First-principles data

Formula, Symmetry, Theory, Interband contribution to ε2 at 0.5 eV, Interband contribution to ε2 at 0.75 eV, Interband contribution to ε2 at 1 eV, Interband contribution to ε2 at 1.25 eV, Interband contribution to ε2 at 1.5 eV, Interband contribution to ε2 at 2 eV
Ti6MnAs2, P-62m, r2SCAN meta-GGA, 66, 53, 38, 37, 34, 21